1. orthorhombic barium strontium iron oxide (Ba$_2$Sr$_2$Fe$_4$O$_{11}$) (space group Cmmm): HSE06 hybrid DFT computed energy gap 0.00 eV
2. cubic chromium iridium nitride (Cr$_3$IrN) (space group Pm-3m), (211) surface plane: r2SCAN meta-GGA γ$_{surf}$ 2.41 J/m^2
3. PbWF6 (space group Fm-3m): PET-MAD-S 1.6 (machine-learned potential) formation enthalpy -2.47 eV/atom
4. Cl as an interstitial at the interface of Ti3SiC2(0001) on 4H-SiC(0001), 3.05×10¹⁴ per cm²: HSE06 hybrid DFT (remark: a lone dopant may differ; an idealized interface; the same calculation in r2SCAN failed its lab check on Si and Ge) E$_{interface}$ − E$_{bulk}$(4H-SiC) of the dopant -5.56 eV, E$_{seg}$ (relative to bulk Ti$_3$SiC$_2$) 0.90 eV, impurity energy difference between bulk Ti$_3$SiC$_2$ and bulk 4H-SiC, E(Ti$_3$SiC$_2$) − E(4H-SiC) -6.46 eV, Δφ$_{Bn}$, doped minus clean interface -0.41 eV
5. Hf3CrCo8 (space group R3m): r2SCAN meta-GGA mean atoms-in-molecules (AIM) basin volume for Hf 13.4 Å³, mean atoms-in-molecules (AIM) basin volume for Cr 12.5 Å³, mean atoms-in-molecules (AIM) basin volume for Co 13.3 Å³
6. tetragonal VNi$_{15}$Al$_4$ intermetallic (space group P4/mmm): r2SCAN meta-GGA μ_V -0.13 μ_B
7. film of Pm-3m LaB$_6$(111) on Pm-3m TiRe(111): r2SCAN+rVV10 work of separation per unit area 3.11 J/m^2, closest atomic contact across the interface 2.13 Å, contact potential across the interface -0.52 eV
8. trigonal calcium beryllium arsenide (CaBe$_2$As$_2$) (space group P-3m1), at 300 K: r2SCAN meta-GGA intragranular κ$_{lat}$ along the a axis (grain size 100 nm) 20 W/(m K), single-grain lattice thermal conductivity κ$_l$ (b axis, 100 nm grain) 20 W/(m K), lattice thermal conductivity along the c axis within a single 100 nm grain 9.5 W/(m K)
9. monoclinic mercury zinc selenide (Hg$_2$ZnSe$_3$) (space group Cc): HSE06 + spin-orbit coupling relaxation-time-normalized electrical conductivity of the undoped crystal at 300 K 0.00012 ×10¹⁸ per Ω m s, relaxation-time-normalized electrical conductivity of the undoped crystal at 600 K 0.034 ×10¹⁸ per Ω m s, relaxation-time-normalized electrical conductivity of the undoped crystal at 900 K 0.27 ×10¹⁸ per Ω m s
10. zinc-blende BSb: HSE06 with spin-orbit coupling where it matters, at 300 K density of states effective mass of holes calculated with the HSE06 hybrid functional 0.51 m₀
11. tetragonal Fe$_3$Al intermetallic (space group P4/mmm): r2SCAN meta-GGA (remark: metallic, and in good metals electrons carry most of the heat) bulk/shear modulus ratio 3.36, longitudinal sound velocity 5.65 km s⁻¹, sound velocity v$_T$ (shear mode) 2.61 km s⁻¹, average acoustic velocity 2.94 km s⁻¹, Debye temperature 380 K, minimum lattice contribution to the thermal conductivity 1.1 W/(m K)
12. Li$_4$Be$_3$(PO$_4$)$_3$Cl sodalite: r2SCAN meta-GGA minimum P–O interatomic distance 1.54 Å, minimum Be–O interatomic distance 1.62 Å, minimum Li–O interatomic distance 1.97 Å, minimum Li–Cl interatomic distance 2.42 Å
13. MgSnN2 (space group I-42d): r2SCAN+rVV10 magnetic moment 0.00 μ_B/atom
14. tetragonal CuIn$_2$AsTe$_2$ (space group I-4m2): PET-OMAD-S (machine-learned potential) lowest zone-centre optic mode frequency (negative when imaginary) 41.82 cm^-1, average κ$_L$ at 300 K 7.656 W/(m K), 300 K lattice thermal conductivity (LTC) transverse to the c axis 8.404 W/(m K), c-axis lattice thermal conductivity at 300 K 6.161 W/(m K), average lattice thermal conductivity of the isotopically pure crystal at 300 K 7.727 W/(m K)
15. triclinic H$_2$InF$_5$ (space group P1): r2SCAN+D3(BJ) lowest zone-centre optic mode frequency (negative when imaginary) 80.33 cm^-1
16. clinoenstatite (MgSiO$_3$) (space group P2$_1$/c): r2SCAN meta-GGA average on-site harmonic force constant for magnesium 177 N/m, average on-site harmonic force constant for silicon 745 N/m, average on-site harmonic force constant for oxygen 337 N/m